First-principles data

HSE06+SOC run on Mg0.375Hg0.625Se/ZnTe heterojunction on a (110) GaSb substrate finished: electron barrier from Mg0.375Hg0.625Se into ZnTe = 1.646 eV, hole barrier from Mg0.375Hg0.625Se into ZnTe = -0.607 eV, calculated E_g(Mg0.375Hg0.625Se) = 0.914 eV, calculated E_g(ZnTe) = 1.953 eV
DFT-r2SCAN run on Ti3TaO8 (#3), (001) surface plane, 2 O termination above Ti, Ti, 2 O, 2 O and Ti, from the bulk band edges finished: conduction band minimum below the vacuum level = 4.22 eV
DD-RSH-CAM run on NiAs-type MgTe (P63/mmc), Li on Mg's site finished: (0/1−) level relative to the valence band maximum = 0.02 eV, (0/1−) level's depth below the conduction band minimum = 1.66 eV
rev-vdW-DF2 run on ZrNbSnS6 (#8) finished: density of states within about 0.2 eV of the Fermi energy = 0.303 states/eV per atom
DFT-PBEsol run on CsYMnCl6 (P-31c) finished: atomic volume = 32.9 A^3/atom
DFT-r2SCAN run on SrRuSn4 (#140) finished: Sr 4d projected DOS at the Fermi level (states/eV per Sr atom) = 0.33, Ru 4d projected DOS at the Fermi level (states/eV per Ru atom) = 0.66, Sn 5s projected DOS at the Fermi level (states/eV per Sn atom) = 0.035, Sn 5p projected DOS at the Fermi level (states/eV per Sn atom) = 0.21
DFT-r2SCAN run on WNi12In3 (#123) finished: ΔH_f = -0.06 eV atom⁻¹
DFT-r2SCAN run on HgInGaSe2S2 (#5), (110) surface plane finished: surface energy σ = 0.39 J/m2
DFT-r2SCAN run on TiOsFeAl (F-43m) finished: net spin moment = 0.24 μB per atom
r2SCAN+U run on Cu6FeO8 (#225) (remark: not an altermagnet) finished: degree of spin polarisation of a current flowing in the best direction = 0.00 %, maximum altermagnetic spin splitting = 0.00 eV, average altermagnetic spin splitting = 0.000 eV
DFT-r2SCAN run on LaY2Mg3Rh2Pt (#38) finished: electric field gradient V_zz at La = -4.87 ×10²¹ V/m², electric field gradient asymmetry η at the lanthanum nucleus = 0.09, magnitude of e²qQ/h at the La site = 24.2 MHz, highest ν_NQR(La) = 5.19 MHz, electric field gradient V_zz at Y = -1.86 ×10²¹ V/m², electric field gradient asymmetry η at the yttrium nucleus = 0.80
DFT-r2SCAN run on Ti4RuAg (P4/mmm) finished: Ti 3d projected DOS at the Fermi level (states/eV per Ti atom) = 0.49, Ru 4d projected DOS at the Fermi level (states/eV per Ru atom) = 0.18, Ag 4d projected DOS at the Fermi level (states/eV per Ag atom) = 0.039